Calculated properties

Formula & Space group & Functional & Result \\
\hline
Hg2ZnS3 & Cmc2_1 & r2SCAN meta-GGA & directionally averaged high-frequency permittivity 7.67 \\
MgCd3Te4 & Amm2 & r2SCAN meta-GGA & directionally averaged high-frequency permittivity 6.70; ⟨ε_static⟩ 9.5; mean polar optical phonon energy 22 meV; mean phonon energy 14 meV \\